Computed values

## Ag2GaBO4 (I-4, No. 82), silver-on-gallium antisite (Ag_Ga), in equilibrium with the competing phases the host would decompose into
r2SCAN with HSE06 band edges results
formation energy with Fermi level at valence band top (charge -1): 2.58 eV
formation energy with Fermi level at valence band top (charge -2): 4.83 eV

## GaAlO3 (Pna21), Cl on O's site, site 4a at 0.03 0.34 0.06, in the growth that favours it most
r2SCAN with HSE06 band edges results
remark: further charges may be stable
formation energy with Fermi level at valence band top (charge +1): -0.93 eV
formation energy with Fermi level at valence band top (charge -1): 9.87 eV

## Mg2CdZnS4 (I-42m, No. 121), indium substituting for cadmium (In_Cd), in the growth environment that most promotes this defect
r2SCAN with HSE06 band edges results
remark: further charges may be stable
formation energy with Fermi level at valence band top (charge +1): -1.98 eV
formation energy with Fermi level at valence band top (charge -1): 4.46 eV

## Ba3(AsO4)2 (R-3m, No. 166), arsenic self-interstitial (As_i), in the growth environment that most promotes this defect
r2SCAN with HSE06 band edges results
formation energy with Fermi level at valence band top (charge -3): 17.74 eV

## Mg3WO6 (R-3), interstitial O, in the growth that favours it most
r2SCAN with HSE06 band edges results
formation energy with Fermi level at valence band top (charge +2): 0.36 eV
formation energy with Fermi level at valence band top (charge +1): 1.22 eV
formation energy with Fermi level at valence band top (charge 0): 2.63 eV
formation energy with Fermi level at valence band top (charge -2): 8.09 eV

## 3C-SiC (F-43m), interstitial Li, in the growth that favours it most
r2SCAN with HSE06 band edges results
formation energy with Fermi level at valence band top (charge +1): -0.20 eV
formation energy with Fermi level at valence band top (charge 0): 1.99 eV

## ZnInGaO4 (R3m), interstitial F, in the growth that favours it most
r2SCAN with HSE06 band edges results
remark: further charges may be stable
formation energy with Fermi level at valence band top (charge 0): 3.28 eV
formation energy with Fermi level at valence band top (charge -1): 4.32 eV

## MgSi2B12 (Pnma), Ga on Si's site, site 4c at 0.08 0.25 0.87, in the growth that favours it most
r2SCAN with HSE06 band edges results
formation energy with Fermi level at valence band top (charge +1): 1.76 eV
formation energy with Fermi level at valence band top (charge 0): 1.49 eV
formation energy with Fermi level at valence band top (charge -1): 2.66 eV